Simulation summary

Formula; Symmetry; System; Method; CIELAB chroma C*ab; α_sol (flat surface) [%]; Light transmittance τv of a layer of thickness 10 nm under daylight illumination [%]; Width of the photon-energy range with indefinite permittivity [eV]; Reflectance contrast between polarisations at 633 nm [points]
SrPd₂Cd₂; I4/mmm, #139; wavelength: 633, thickness: 10; r2SCAN; 8; 33; 38; 0.00; 4